Computed values

With RPA@PBEsol, we obtain for Fe2Si (P-3m1) (spins ferromagnetic) (remark: doubtful: it includes the strain energy of another functional's geometry) a ΔEf of -0.25 eV atom⁻¹. In the lab, Fe2Si (phase not stated) shows a formation enthalpy of -77.9 kJ/mol.
Calculations on negative charge carriers (e⁻) in CdSe2O5 (C2/c) with r²SCAN with spin–orbit coupling yield a peak τ-scaled power factor σS²/τ at room temperature of 6.6 ×10¹⁰ W/(m K² s), a peak τ-scaled power factor σS²/τ at 600 K of 14 ×10¹⁰ W/(m K² s) and a peak τ-scaled power factor σS²/τ at 900 K of 17 ×10¹⁰ W/(m K² s).
With DFT (r2SCAN), we obtain for AlSb(001) contacted by Eu an interfacial energy of -2.34 J/m².
Calculations on LaPtSb (P6_3/mmc) with r²SCAN+rVV10 yield a C11 of 175 GPa, a C12 of 122 GPa, a C13 of 59.1 GPa, a C33 of 113 GPa and a C44 of 37.8 GPa.
With DFT (r2SCAN), we obtain for an isolated Al impurity in Ti7VN8 (Fm-3m) (remark: it replaces Ti) a solution energy referenced to the solute chemical potential at saturation of 0.80 eV and a volume difference relative to the pure host of -1.9 Å³ per solute atom.
With DFT (r2SCAN), we obtain for RhIr2Ga6 (P-3m1) a ΔEf of -0.45 eV atom⁻¹.
With r²SCAN+rVV10, we obtain for amorphous Hf24.3La15.5O36.7N23.5 (remark: a learned potential made the glass; this method failed its lab check; its conductivities tend to be low) a harmonic (Allen-Feldman) thermal conductivity at 600 K of 0.850 W/(m K).
With r²SCAN+rVV10, we obtain for amorphous In-Si-O (cation ratio In:Si = 71:29) (remark: a learned potential made the glass; this method failed its lab check; its conductivities tend to be low) a harmonic (Allen-Feldman) thermal conductivity at 600 K of 0.731 W/(m K).
Calculations on Rb2Si2S5 (C2/c) with hybrid DFT (HSE06) yield a calculated band gap Eg of 4.38 eV.
Calculations on InVBr3 (Pnma) with r²SCAN+U+rVV10 yield an EFG tensor eigenvalue Vzz for In of -3.22 ×10²¹ V/m², an In-site field-gradient asymmetry parameter of 0.58, an unsigned quadrupole coupling constant (QCC) of In of 60.1 MHz, a highest-frequency In NQR line of 9.73 MHz, an EFG tensor eigenvalue Vzz for V of 0.60 ×10²¹ V/m² and a V-site field-gradient asymmetry parameter of 0.86.
Calculations on magnesium telluride (F-43m) with DFT (r2SCAN) yield a K0 of 37 GPa.
With DFT (r2SCAN), we obtain for LaMg3Pd2 (C2/m) a reflectivity for light of wavelength 450 nm of 49 %, a reflectivity for light of wavelength 550 nm of 65 %, a reflectivity for light of wavelength 633 nm of 70 % and a reflectivity for light of wavelength 650 nm of 70 %.
With hybrid DFT (HSE06), we obtain for the (001) surface of Lu2TiO5 (Cmcm) (10.3 Å film) a mean NN distance of 1.995 angstrom, a slab thickness d between the centres of the outermost atoms of 8.556 angstrom and a minimum interatomic distance of 1.768 angstrom.
With hybrid DFT (HSE06), we obtain for a random alloy of InP0.489As0.511 (F-43m) a calculated band gap Eg of 0.89 eV.
With optB88-vdW, we obtain for Au3NbSe2Te2 (Cmm2) (remark: doubtful: it includes the strain energy of another functional's geometry) a ΔEf of -0.24 eV atom⁻¹.
Calculations on BaMgSnS4 (Fdd2) with r²SCAN+rVV10 shifted to the HSE06 gap yield a direct-transition absorption onset at α = 1 × 10⁴ cm⁻¹ of 3.73 eV, a calculated excess of the optical onset over the energy gap of 0.04 eV, a direct-transition absorption onset at α = 10 × 10⁴ cm⁻¹ of 4.03 eV, a direct absorption coefficient at 589 nm of 0.00 per μm and an ideal solar cell efficiency η (thickness L = 0.5 μm, direct absorption) of 0.5 %.
With AM05, we obtain for KAuCl2 (P63/mmc) (remark: without LO-TO splitting) a highest-frequency Γ mode without LO–TO splitting of 359 1/cm.
With DFT (r2SCAN), we obtain for Bi3ScO6 (P2_1/c) a hull distance of 72 meV per atom, an atomization energy per atom of 4.65 eV atom⁻¹, a theoretical density of 8.71 g/cm³ and a ΔHf (incl. SOC) of -1.718 eV atom⁻¹.
Calculations on Ti3AgN (Cmcm) with DFT (r2SCAN) yield a free-carrier plasma frequency of 2.89 eV, an RMS Fermi velocity of 2.42 ×10⁵ m/s, a ρ·λ of 15.0 ×10⁻¹⁶ Ω m², a minimum plasma frequency of 2.20 eV, a largest principal value of ωp of 3.28 eV and a product of resistivity and electron mean free path along the most favourable axis of 11.9 ×10⁻¹⁶ Ω m².
Calculations on the Hf_Lu defect in LuCuO2 (P6_3/mmc) (1 in 8) with DFT (r2SCAN) yield an a of 3.407 angstrom, a c of 11.37 angstrom, an average distance from the impurity site to the 6 nearest atoms of 2.107 angstrom and a ΔV_atom/V_atom of -1.288 %.
With r²SCAN+rVV10, we obtain for C5H12AlN (P21/c) an effective mass of holes at 10° to the ab-plane normal of 1.1 m_e, a mh at 10° to [100] of 3.1 m_e and a b-axis hole mass mh,b of 4.1 m_e.
Calculations on InN (F-43m) (+1.6% biaxial strain in the (001) plane) with AM05 yield a frequency of the lowest Γ-point optical mode (negative values denote imaginary frequencies) of 427.7 1/cm.
With hybrid DFT (HSE06), we obtain for the V_W-O_S associate in tungstenite (tungsten disulfide) (P6_3/mmc) (remark: another spin is within 0.1 eV) a net magnetic moment of the defect with charge -2 of 0 μ_B.
With DFT (r2SCAN), we obtain for Yb2CdGe2 (P4/mbm) an average Bader charge of Yb of 1.36 e, an average Bader charge of Cd of -0.34 e and an average Bader charge of Ge of -1.19 e.